Within SCAN, monoclinic SrZrFe₄Ge₄ (strontium zirconium iron germanide) in C2/m (remark: doubtful: it includes the strain energy of another functional's geometry) is found to have an E_f of -0.33 eV/atom.
Within r²SCAN+rVV10 with HSE06 band edges, N on the Te site (NTe) in triclinic In2 Se3 Te1 Zn1 in P1 (remark: further charges may be stable) is found to have a no-phonon line energy for electron trapping by the defect in charge state 0 of 1.12 eV, a Franck–Condon shift for electron capture at charge 0 of 0.35 eV, an average phonon energy ⟨ħω⟩ for electron trapping at a defect of charge 0 of 23 meV, a lower bound to the Huang-Rhys S factor for electron capture at a centre in charge state 0 of 15.4, a classical barrier for nonradiative electron capture in the 0 charge state of 0.41 eV and a free-to-bound emission peak (radiative electron capture, initial q = 0) of 0.77 eV.
Within r2SCAN meta-GGA, EuCo4P3 in P4/mmm (remark: without LO-TO splitting) is found to have a highest Γ-point phonon frequency of 427 cm⁻¹.
Within r2SCAN meta-GGA, the (110) facet of cubic Ga₇AlP₈ (gallium aluminum phosphide) in F-43m (terminated by Ga₄P₄ over Ga₃AlP₄, from the bulk band edges) is found to have an E_vac − E_VBM of 5.59 eV.
triclinic F5 O7 V4 in P1 was studied in r²SCAN+U, where its elastic modulus c11 equals 75.0 GPa, its elastic modulus c12 equals 8.1 GPa, its elastic modulus c13 equals -15.4 GPa, its elastic modulus c22 equals 118 GPa, its elastic modulus c23 equals 23.5 GPa and its elastic modulus c33 equals 73.5 GPa.
Within r²SCAN+rVV10, a neutral Pd vacancy in BaPd3S4 in Pm-3n (Pd-rich) is found to have a defect formation energy of 2.30 eV.
Within r2SCAN meta-GGA, NbV2Ga4 in I4/mmm (remark: metallic, and in good metals electrons carry most of the heat) is found to have a K/μ of 1.44, a longitudinal acoustic velocity of 5.95 km/s, a transverse elastic wave velocity vt of 3.57 km/s, an average sound speed v_avg of 3.95 km/s, a Debye temp. of 477 K and a theoretical minimum κL of 1.2 W m-1 K-1.
Within r2SCAN meta-GGA, monoclinic Sr₂GaAl intermetallic in P2₁/m is found to have a magnitude of e²qQ/h at the Al site of 4.30 MHz and a position of the highest-frequency peak in the aluminum NQR spectrum of 1.29 MHz.
orthorhombic LiBaLaTe₃ (lithium barium lanthanum telluride) in Cmcm was studied in r²SCAN+rVV10, where its V/N equals 34.5 A^3/atom.
Within HSE06 hybrid DFT, monoclinic Ti₂Sn₃O₁₀ (titanium tin oxide) in P2₁ is found to have a V/N of 11.4 A^3/atom.
TiFeCoSi in P4222 was studied in PBEsol+DMFT, where its maximum dynamically screened moment of a d shell in the paramagnetic state equals 0.309 Bohr magnetons, its largest unscreened (instantaneous) d-shell local moment equals 1.666 Bohr magnetons and its QP mass enhancement equals 1.488.
Within r2SCAN meta-GGA, tetragonal TiMn₂Al₅ intermetallic in I4/mmm is found to have an Im ε_inter at ħω = 3 eV of 14 and an Im ε_inter at ħω = 5 eV of 12.
tetragonal HfF₄ (hafnium fluoride) in P4₂/m was studied in HSE06 hybrid DFT, where its calculated band-gap energy equals 8.28 eV.
trigonal BeSe (beryllium selenide) in P-3m1 (at the lattice parameters of BeS) was studied in LMBJ, where its effective mass of electrons equals 0.52 m₀.
tetragonal Ti₅Co₄Pd intermetallic in P4/mmm was studied in r2SCAN meta-GGA (remark: metallic, and in good metals electrons carry most of the heat), where its K/μ equals 2.46, its longitudinal acoustic velocity equals 5.88 km/s, its transverse elastic wave velocity vt equals 3.02 km/s, its average sound speed v_avg equals 3.38 km/s, its Debye temp. equals 420 K and its theoretical minimum κL equals 1.2 W m-1 K-1.
Ti₄O₅ (101) covered by lithium (110), lattice match 4 was studied in r²SCAN+rVV10, where its interfacial work of separation equals 2.38 J m-2, its smallest cross-interface atomic separation equals 1.82 Å and its Φ(Li) − Φ(Ti₄O₅) equals -1.16 eV.
Within r2SCAN meta-GGA, Cu3In in Pmmn is found to have an energy width ΔE of the hyperbolic window of 0.00 eV and a mean interband ε″ (800–2500 nm) of 17.
Y2Cu3GaAl4 in P-4m2 was studied in r2SCAN meta-GGA, where its modulus of rigidity equals 48.6 GPa, its elastic modulus equals 125 GPa, its Poisson's ratio (μ) equals 0.29, its volumetric mass density equals 5.20 g/cm^3, its bulk modulus (K) equals 97.4 GPa and its elastic anisotropy (universal index) equals 0.29.
Within HSE06 hybrid DFT, a Pr interstitial (Prᵢ) in triclinic P4 Pr3 Rb3 S16 in P-1 (remark: further charges may be stable; 4f levels left out) is found to have a (+/3+) level relative to the valence band maximum of 1.49 eV and a (+/3+) level's depth below the conduction band minimum of 1.78 eV.
Within DFT (PBEsol), RbHS in P21/m (+1.5% biaxial strain in the (010) plane) is found to have a V/N of 25.9 A^3/atom.
Within r2SCAN meta-GGA, monoclinic La₃YN₄ (lanthanum yttrium nitride) in P2/c is found to have an elastic modulus c11 of 247 GPa, an elastic modulus c12 of 85.7 GPa, an elastic modulus c13 of 83.9 GPa, an elastic modulus c22 of 232 GPa, an elastic modulus c23 of 75.7 GPa and an elastic modulus c33 of 237 GPa.
Within r2SCAN meta-GGA, triclinic BaIrO₅ (barium iridium oxide) in P-1 is found to have an elastic modulus c24 of -5.6 GPa, an elastic modulus c25 of 10.8 GPa, an elastic modulus c26 of -5.4 GPa, an elastic modulus c34 of -3.2 GPa, an elastic modulus c35 of 1.5 GPa and an elastic modulus c36 of -5.0 GPa.
Within r2SCAN meta-GGA, tetragonal Hf₃Os₄Ga₂ intermetallic in I4/mmm is found to have an E_f of -0.60 eV/atom.
trigonal C₇H₁₀Cl₃NO₄ in P3₁ was studied in r²SCAN+rVV10, where its energy offset between the first and second valence bands equals 0.00 eV.